Calculated properties

When Ga5N3As2 (I4/mmm) is calculated with r2SCAN, the density is 6.382 g/cm³, the mean distance to the nearest neighbour is 2.123 Å, the lattice constant a is 3.241 Å, the lattice constant c is 26.78 Å and the mean distance from the Ga site to its first shell of neighbours is 2.147 Å.
We ran r²SCAN+rVV10 on ordered AlSb0.75As0.25(210) surface (P-43m) (terminated by half a layer of Al, with 2 Sb beneath) and found that its work function is 4.61 eV.
We ran r2SCAN on Sn2InMg3 (C2/c) and found that its formation energy is -0.07 eV per atom.
When Sr2Cu2O5 (Pbam) (-2.4% uniaxial strain along [100]) is calculated with PET-OMAD-S (machine-learned potential), the energy relative to the unstrained cell is 2.736 meV/atom and the uniaxial stress, positive in tension is -3.020 GPa.
When Ru5WTa2B2 (P4/mbm) is calculated with r2SCAN, the reflectance (450 nm) is 58 %, the reflectance (550 nm) is 55 %, the reflectance (633 nm) is 53 % and the reflectance (650 nm) is 53 %.
When Au2Cs3I (P4/mmm) is calculated with r2SCAN, the lowest optical phonon at the zone centre (negative if imaginary) is 27.77 cm⁻¹.
When HfFeP (P-62m) is calculated with r2SCAN, the bulk modulus is 185 GPa.
We ran r2SCAN on Rh3Ni2Sr (P6/mmm) and found that its colour CIELAB (L*) is 88, its colour CIELAB (a*) is -2, its colour CIELAB (b*) is 1 and its colour CIELAB (C*) is 2.